DFT results

crystal & space group & case & functional & remark & result \\
\hline
amorphous Zr57Ta43 oxide & - & - & r2SCAN+rVV10 & a learned potential made the glass & Cahill-Watson-Pohl minimum thermal conductivity at room temperature 0.92 W/m·K; high-temperature limit of the Cahill-Pohl minimum thermal conductivity 1.0 W/m·K; longitudinal sound velocity v$_l$ 4.92 km/s; transverse sound speed c$_T$ 2.58 km/s \\
YAgO2 & Pnma & - & r2SCAN & - & E_above_hull 57 meV atom⁻¹; energy of cohesion 5.59 eV/atom; calculated density 6.45 g/cm3 \\
Co$_3$CuNi$_4$ & P2/m, no. 10 & - & GAM & - & density of states within about 0.2 eV of the Fermi energy 1.129 states/eV per atom; spin polarization near E$_F$ -74.88 %; highest spin magnetic moment among all atomic sites 1.856 μB \\
SrGa2Al3 & C2/m & - & r2SCAN & - & strontium electric field gradient (V$_{zz}$) 0.70 ×10²¹ V/m²; EFG asymmetry parameter η at the Sr site 0.82; absolute value of eQV_zz/h at the strontium nucleus 5.14 MHz; highest NQR transition frequency for Sr 0.808 MHz \\
Na$_2$MgCuH$_5$ & Cmc2$_1$, no. 36 & - & r2SCAN shifted to the HSE06 gap & - & direct absorption edge (α = 1 μm⁻¹) 4.12 eV; theoretical energy difference ΔE (absorption onset minus band gap) 0.37 eV; direct absorption edge (α = 10 μm⁻¹) 4.19 eV; direct contribution to the absorption coefficient at 589 nm 0.00 per μm; theoretical maximum power conversion efficiency of a 0.5 μm thick solar cell from direct absorption 0.0 % \\
CuGa3As2Se2 & P-4m2 & C on As's site & DD-RSH-CAM & - & (0/-) acceptor level above the valence band 0.05 eV; (0/-) acceptor level below the conduction band 1.24 eV \\
Pb(111) on Ti2N(110) (anti-rutile structure) & - & - & r2SCAN+rVV10 & - & W$_{sep}$ 2.28 J/m2; work of adhesion W$_{ad}$ (at most 2γ_metal) 0.931 J/m2; Young's contact angle 0 °; equilibrium interface separation d$_{eq}$ 1.84 Å \\
MnSc$_6$O$_{12}$ & R-3, no. 148 & - & HSE06 & - & theoretical energy band gap 1.28 eV \\
Th2Zn17-type Th$_2$Co$_{17}$ & - & - & r2SCAN & - & N_6d(E$_F$) of Th in states/(eV·Th atom) 0.43; N_5f(E$_F$) of Th in states/(eV·Th atom) 0.27; N_3d(E$_F$) of Co in states/(eV·Co atom) 0.95 \\
MnZnSe$_2$ & R-3m, no. 166 & - & PBEsol & not the ground state & total magnetic moment per atom 1.21 μ_B/atom \\
Ti$_8$CrGe$_2$ & Immm, no. 71 & - & r2SCAN & - & worst-axis ρ$_{0λ}$ 45.5 ×10⁻¹⁶ Ω m² \\
silver oxide (Ag$_2$O) & Ibam, no. 72 & - & r2SCAN & - & avg. Bader vol. (Ag) 19.2 Å³; avg. Bader vol. (O) 11.2 Å³ \\
YHfNi$_2$Al$_4$ & Amm2, no. 38 & - & r2SCAN & - & shear modulus G 79.4 GPa; Young's modulus of elasticity 196 GPa; Poisson ratio 0.23; calculated density 6.26 g/cm3; inverse volume compressibility 121 GPa; A^U 0.49 \\
Ca$_2$BiIrO$_8$ & Cmmm, no. 65 & - & r2SCAN & - & density-of-states mass of conduction electrons 3.5 m₀; conduction band effective density of states N$_c$ at room temperature 1.6e+20 cm^-3; energy of the next conduction band above the lowest one 0.24 eV; hole effective mass 2.5 m₀; m*$_{DOS}$,h 5.2 m₀; VB effective density of states at room temperature 3e+20 cm^-3 \\
TlErSe$_2$ & R-3m, no. 166 & for T = 300 K & r2SCAN+rVV10 & - & κ$_L$ along a 1.8 W/m·K; b-direction phonon thermal conductivity k$_{ph}$ 1.8 W/m·K; lattice thermal conductivity along the c axis 1.3 W/m·K \\
magnesium acetylide (MgC$_2$) & P4$_2$/mnm, no. 136 & conduction-band electrons & HSE06 + spin-orbit coupling & - & largest ratio of power factor to scattering time at room temperature 3.5 ×10¹⁰ W/(m K² s); largest ratio of power factor to scattering time at 600 K 9.6 ×10¹⁰ W/(m K² s); largest ratio of power factor to scattering time at 900 K 17 ×10¹⁰ W/(m K² s) \\